Simulation summary

At the r²SCAN+rVV10 level, LiSrIBr2 in P21/m, No. 11 shows a cell volume V (10 atoms) of 356.4 Å³ and a volume per atom of 35.64 Å³. At the LDA level, LiRh2Al in Fm-3m, No. 225 shows a cell volume V (16 atoms) of 194.6 Å³.